Computed values

Task: estimate the DFT-r2SCAN result for Y$_2$Ni$_2$I [P6$_3$/mmc, hexagonal].
Answer: unit cell volume (10 atoms) 231.6 Å³ and volume per atom 23.16 Å³

Task: estimate the PET-OMAD-S (machine-learned potential) result for ordered Mo$_{0.375}$W$_{0.625}$ [I-4m2, tetragonal].
Answer: conventional cell volume (16 atoms) 249.1 Å³